HSE06 predicts that a Tm-on-Mg substitution (Tm$_{\mathrm{Mg}}$) in magnesium tantalum nitride Mg$_2$TaN$_3$ [#12] (4g site at (0, 0.34, 0)) (remark: 4f levels left out) has a trap level E$_t$ − E$_v$ (+/0) of 2.13 eV and a donor ionization energy (+/0) of 0.00 eV. r2SCAN predicts that K2NaLiO2 [Ibam] has an absolute value of eQV_zz/h at the sodium nucleus of 3.93 MHz, a Na NQR frequency ν$_{NQR}$ (highest line) of 2.05 MHz, an EFG tensor eigenvalue V$_{zz}$ for Li of -0.118 ×10²¹ V/m², an asymmetry parameter η of the Li EFG tensor of 0.88, an absolute value of eQV_zz/h at the lithium nucleus of 0.114 MHz and a Li NQR frequency ν$_{NQR}$ (highest line) of 0.064 MHz. r2SCAN predicts that the bismuth platinum oxide BiPt$_2$O$_6$ [#162] has a shear modulus G of 63.9 GPa, a modulus of elasticity of 167 GPa, a Poisson's ratio σ of 0.31, a volumetric mass density of 10.1 g/cm³, a hydrostatic bulk modulus of 134 GPa and a universal anisotropy index A^U of 0.80. r2SCAN predicts that the rubidium iridium cadmium hydride RbIrCdH$_6$ [#149] has an E_above_hull of 0.0 meV atom⁻¹, an atomization energy per atom of 2.82 eV atom⁻¹, a volumetric mass density of 5.17 g/cm³ and a formation energy with SOC of -0.267 eV atom⁻¹. r2SCAN+rVV10 gives the rubidium lithium strontium bromide Rb$_2$LiSrBr$_5$ [#36] an energy offset between the first and second valence bands of 0.00 eV. PBEsol predicts that corundum-type In2O3 [R-3c] (+1.5% shear strain between [0001] and [1-100]) (remark: doubtful) has a hole effective mass (harmonic mean over directions) of 1.591 m_0. MACE-MPA-0 (machine-learned potential) gives the iridium tungsten oxide IrWO$_4$ [#109] a V/N of 11.7 Å^3/atom. r2SCAN+U gives the copper cobalt oxide CuCoO$_3$ [#148] an electron band mass of 6.10 m_0. r2SCAN predicts that CaRhIn intermetallic [#62] has a vibrational free energy at 50 K of 23 meV atom⁻¹, a vibrational free energy at 100 K of 18 meV atom⁻¹, a vibrational free energy at 200 K of -6 meV atom⁻¹, a vibrational free energy at 298 K of -41 meV atom⁻¹, a vibrational free energy at 600 K of -193 meV atom⁻¹ and a vibrational free energy at 1000 K of -455 meV atom⁻¹. r2SCAN+rVV10 gives La$_5$SeS$_4$ [#71] a colour parameter L* of 62, a color coordinate a* of 31, a b* of 12 and a chroma (C*$_{ab}$) of 33. r2SCAN gives the lithium americium arsenide Li$_4$AmAs$_2$ [#166] an unscreened intraband plasma energy of 1.51 eV, a minimum unscreened plasma energy over polarizations of 1.30 eV, a lowest volume plasmon energy E$_p$ of 13.57 eV, a solar absorptance of an opaque sample of 73 %, a visible light transmission (VLT) through a 10 nm film of 64 % and a spectral width of the indefinite-permittivity range of 0.00 eV. HSE06 predicts that the copper zinc aluminum selenide CuZn$_2$AlSe$_4$ [#121] has a computed lowest direct bandgap of 2.25 eV and a computed band gap with SOC of 2.19 eV.